{"formula": "nickel trialuminide", "sg": "R-3m", "xc": "EAM (force field)", "remark": "doubtful: it relaxed to a cell whose proportions differ from the given one's by over 8%", "conventional cell volume (hexagonal axes) [Å³]": 184.2, "number of atoms in the cell": 12}
{"formula": "Cu3 Ni1 Zn1", "sg": "Cmmm", "xc": "r²SCAN", "unit-cell volume (20 atoms) [Å³]": 230.2}
{"formula": "Na1 S4 Sb1 Sr2", "sg": "Cm", "xc": "r2SCAN+rVV10", "cell volume V [Å³]": 420.2, "number of formula units Z": 2}
{"formula": "HfCrPt6", "sg": "P4/mmm", "xc": "r²SCAN", "unit-cell volume (Z = 1) [Å³]": 124.0}
{"formula": "ordered MgTe0.25Se0.25S0.5", "sg": "Cm", "xc": "r²SCAN", "cell volume V (16 atoms) [Å³]": 415.2}
{"formula": "As2 Bi1 La6 Te3", "sg": "C2/m", "xc": "r2SCAN+rVV10", "conventional cell volume (Z = 2) [Å³]": 785.0, "volume per atom [Å³]": 32.71}
{"formula": "Bi4 Cd1 Ga4 Te1", "sg": "R3m", "xc": "GGA-PBEsol", "unit cell volume (hexagonal axes, 30 atoms) [Å³]": 966.5}
{"formula": "FrNa2Ag3Sb2", "sg": "R-3m", "xc": "PET-MAD-S 1.6 (machine-learned potential)", "unit cell volume (hexagonal axes) [Å³]": 763.7, "number of formula units Z": 3}